Simulation summary

When Ni2Mo3O8 in P6_3mc is calculated with r2SCAN+rVV10, the formation energy per atom is -1.86 eV per atom.
When CaZn3Si in Imma is calculated with r²SCAN, the calculated band gap is 0.00 eV.